DFT results

| crystal | symmetry | system | functional | remark | result |
|---|---|---|---|---|---|
| TiMn4Ga | C2/m | - | r2SCAN | - | elastic stiffness C11 180 GPa; elastic stiffness C12 60.8 GPa; elastic stiffness C13 27.5 GPa; elastic stiffness C22 113 GPa; elastic stiffness C23 67.8 GPa; elastic stiffness C33 190 GPa |
| InPd$_2$Ce$_2$ | P4/mbm | - | r2SCAN | - | n(In 5s) per atom summed over filled states 1.2; band center ε_5s − E$_F$ of occupied In states -5.46 eV; n(In 5p) per atom summed over filled states 2.1; band center ε_5p − E$_F$ of occupied In states -1.85 eV |
| ScCe$_2$Tl$_3$S$_6$ | C2/m | - | r2SCAN+rVV10 | - | electron effective mass for density of states calculations 2.9 m_0; N$_c$ at 300 K 1.2e+20 per cm³; separation between the lowest conduction band and the next one of the same spin 0.00 eV; energy of the opposite-spin conduction band minimum above the CBM 0.17 eV; effective hole mass 47 m_0; hole DOS effective mass 13 m_0 |
| W$_2$C(010)/FeSn(10-10) stack | - | - | r2SCAN+rVV10 | - | work of separation 3.63 J/m2; minimum interfacial distance 2.04 Å; contact potential across the interface 0.52 eV |
| Al$_3$AgY$_2$ | R-3m | spin-orbit: if heavy | r2SCAN with the coupling to phonons | - | Sommerfeld coefficient γ (r2SCAN, SOC-corrected where applicable) 10.78 mJ/(mol K²) |
| Co$_2$MgKCl$_8$ | P-1 | - | HSE06 | - | computed bandgap 0.41 eV |
| SnSc$_2$MgO$_6$ | R3 | hole carriers | HSE06 + spin-orbit coupling | - | thermopower S with 1e+18 carriers/cm³ at 300 K 798 uV/K; thermopower S with 1e+19 carriers/cm³ at 300 K 599 uV/K; thermopower S with 1e+20 carriers/cm³ at 300 K 402 uV/K; thermopower S with 1e+21 carriers/cm³ at 300 K 211 uV/K |
| Rb2Al2P2O | C2/m | - | r2SCAN shifted to the HSE06 gap | - | E$_{onset}$ (direct absorption, α = 1/μm) 3.32 eV; computed E$_{onset}$ − E$_g$ 0.44 eV; E$_{onset}$ (direct absorption, α = 10/μm) 3.89 eV; direct contribution to the absorption coefficient at 589 nm 0.00 per μm; ideal PCE at 0.5 μm absorber thickness (direct transitions only) 2.3 % |
| La3Ge | Pm-3m | - | r2SCAN | - | density of states within about 0.2 eV of the Fermi energy 1.197 states/eV per atom; isotropically averaged Drude plasma energy 4.741 eV; orientation-averaged ρλ product 9.954 10⁻¹⁶ Ω m² |
| GaFeSc | C2/m | - | r2SCAN | - | magnetic moment per atom 0.61 μ_B/atom |
| germanium | P2$_1$ | - | r2SCAN | - | magnetic moment per atom 0.00 μ_B/atom |
| V$_5$TiGe$_2$ | P-4m2 | pressure: 12 GPa | PBEsol | - | density of states within about 0.2 eV of the Fermi energy 1.397 states/eV per atom |
| dirhodium trioxide(II) | - | conduction electrons | HSE06 + spin-orbit coupling | - | maximum PF/τ at 300 K 16 ×10¹⁰ W/(m K² s); maximum PF/τ at 600 K 40 ×10¹⁰ W/(m K² s); maximum PF/τ at 900 K 56 ×10¹⁰ W/(m K² s) |
| Ca2NiPdO6 | R3 | - | PET-OMat-S (machine-learned potential) | - | G$_{Hill}$ 49.99 GPa; Young's modulus (Voigt–Reuss–Hill average) 129.0 GPa; single-crystal elastic constant C11 165.6 GPa; single-crystal elastic constant C12 85.77 GPa; single-crystal elastic constant C13 62.74 GPa; single-crystal elastic constant C33 170.1 GPa |
| tungstia | P2$_1$/c | Mg interstitial defect, growth conditions most conducive to defect formation | r2SCAN with HSE06 band edges | further charges may be stable | formation energy in the +2 charge state with the Fermi level at the valence band maximum -4.68 eV; formation energy in the +1 charge state with the Fermi level at the valence band maximum -1.66 eV; formation energy in the 0 charge state with the Fermi level at the valence band maximum 1.42 eV |
| TiNa$_2$In$_3$O$_6$ | C2/m | - | r2SCAN | doubtful: the result may have an error that comes from the set-up or the analysis | max. atomic spin moment m$_s$ 0.493 μB |
| Zn(OH)$_2$·H$_2$O | Cc | - | DD-r2SCANH with spin-orbit coupling | - | computed bandgap 7.88 eV |
| Bi2TeO6 | P21/c | interstitial O, in equilibrium with the phases into which the crystal would decompose | r2SCAN with HSE06 band edges | - | formation energy in the +2 charge state with the Fermi level at the valence band maximum -0.96 eV; formation energy in the +1 charge state with the Fermi level at the valence band maximum -0.17 eV; formation energy in the 0 charge state with the Fermi level at the valence band maximum 1.42 eV; formation energy in the -2 charge state with the Fermi level at the valence band maximum 6.39 eV |
| CuYAs$_2$ (100) surface | I4/mmm | thickness t = 3.9 Å | PBEsol | - | density of states within about 0.2 eV of the Fermi energy 0.360 states/eV per atom |
| AuLaO | P4/nmm | - | r2SCAN | - | first-neighbor distance r(La–O) 2.37 Å; shortest Au–Au bond length 3.15 Å |
| PdIrZrHf | F-43m | - | r2SCAN | metallic, and in good metals electrons carry most of the heat | ratio of bulk to shear moduli (K/G) 7.06; longitudinal sound velocity 4.07 km s⁻¹; transverse sound velocity 1.40 km s⁻¹; Debye velocity 1.60 km s⁻¹; Debye temperature 182 K; minimum lattice thermal conductivity 0.56 W/m·K |
| ordered In$_{0.5}$Ga$_{0.25}$Al$_{0.25}$Se | P3m1 | - | r2SCAN | - | magnetic moment per atom 0.00 μ_B/atom |
| HfCu$_2$Te$_2$S | C2/m | Mg substituting for Cu, Wyckoff position 4i (0.05, 0, 0.14), at the chemical potential limit that most favours the defect | r2SCAN with HSE06 band edges | - | formation energy ΔE$_f$ with the Fermi level at the center of the bandgap 0.87 eV |
| Ag$_2$CmO$_4$ | C2/c | - | r2SCAN | - | atomic volume 13.2 Å³ per atom |
| ordered CsK$_{0.5}$Rb$_{0.5}$AuP | Pm | pressure: 2 GPa | r2SCAN | - | atomic volume 30.1 Å³ per atom |
| VTiAlO$_6$ | P4$_2$nm | - | r2SCAN | has imaginary modes; without LO-TO splitting | highest-frequency Γ mode without LO–TO splitting 839 cm-1 |
| In$_{0.1875}$Al$_{0.625}$Ga$_{0.1875}$N/Al$_x$Ga$_{1-x}$N (x = 0.625), strained to Al$_{0.625}$Ga$_{0.375}$N (0001) | - | - | HSE06 + spin-orbit coupling | this method failed a lab check: barrier for holes | ΔE$_v$ (In$_{0.1875}$Al$_{0.625}$Ga$_{0.1875}$N relative to Al$_{0.625}$Ga$_{0.375}$N) 0.261 eV |
| AlMn$_3$Ta$_2$ | P4/mmm | -2.4% (110) biaxial strain | PBEsol | - | atomic volume 13.1 Å³ per atom |
| Ti$_2$HgCu$_6$Se$_8$ | P-4m2 | temperature: 300, bands: hse06, carriers: electrons, doping: 19 | strained cells' levels (r2SCAN, without spin-orbit coupling) | - | electron deformation potential 3.1 eV |
| ZnNa$_2$B$_6$O$_{11}$ | C2/c | - | r2SCAN | - | highest polar longitudinal optical phonon frequency 1545 cm-1 |
| Cd$_4$SnSe$_2$Te$_3$ | R3m | - | PET-MAD-S 1.6 (machine-learned potential) | - | K$_0$ 52 GPa |
| MgLaCa | P4/nmm | - | r2SCAN | - | abs(C$_Q$) for La 12.6 MHz; La NQR frequency ν$_{NQR}$ (highest line) 2.70 MHz; V$_{zz}$(Mg) -0.06 ×10²¹ V/m²; η$_Q$(Mg) 0.00 |